Computed values

crystal; system; theory; remark; result
glassy Ti–O (33.3 at.% Ti and 66.7 at.% O); chromium incorporated on the titanium site, site-averaged, E_F at the VBM, relative to bcc Cr and ω-Ti; r²SCAN; "the same calculation in HSE06 failed its lab check; a learned potential made the glass"; "formation energy (charge +2) 1.59 eV; formation energy (charge +1) 2.55 eV; formation energy (charge 0) 3.85 eV; formation energy (charge -1) 5.50 eV; formation energy (charge -2) 8.40 eV"
amorphous InGaZnO4; interstitial F, mean over sites, Fermi level at the valence band's top, against F2 molecules; r²SCAN; "the same calculation in HSE06 failed its lab check; a learned potential made the glass"; "formation energy (charge 0) -1.22 eV; formation energy (charge -1) -0.88 eV"
amorphous In2O3; S on O's site, mean over sites, Fermi level at the valence band's top, against orthorhombic S8 and O2 molecules; r²SCAN; "the same calculation in HSE06 failed its lab check; a learned potential made the glass"; "formation energy (charge +2) 0.93 eV; formation energy (charge +1) 2.44 eV; formation energy (charge 0) 2.85 eV"
amorphous SnO2; interstitial Mg, mean over sites, Fermi level at the valence band's top, against hcp Mg; r²SCAN; "the same calculation in HSE06 failed its lab check; a learned potential made the glass"; formation energy (charge +2) -6.36 eV
glassy Si–O (33.3 at.% Si and 66.7 at.% O); gold interstitial, mean value across sites, Fermi level pinned to the valence band edge, Au reservoir: fcc metal; r²SCAN; "the same calculation in HSE06 failed its lab check; a learned potential made the glass"; "formation energy (charge +2) 0.92 eV; formation energy (charge +1) 0.16 eV; formation energy (charge 0) 3.08 eV; formation energy (charge -1) 6.95 eV"
amorphous Si2N2O; O on N's site, mean over sites, Fermi level at the valence band's top, against O2 molecules and N2 molecules; HSE06; "this method failed its lab check in oxides; a learned potential made the glass; a lower structure may be missing; the carrier often lies away from the defect"; formation energy (charge -1) 1.37 eV
glassy Ge–O (33.3 at.% Ge and 66.7 at.% O); silver incorporated on the germanium site, site-mean value, Fermi energy at the valence band edge, chemical potentials set by face-centered cubic silver and by elemental germanium; r²SCAN; "the same calculation in HSE06 failed its lab check; a learned potential made the glass"; "formation energy (charge -1) 8.80 eV; formation energy (charge -2) 11.76 eV"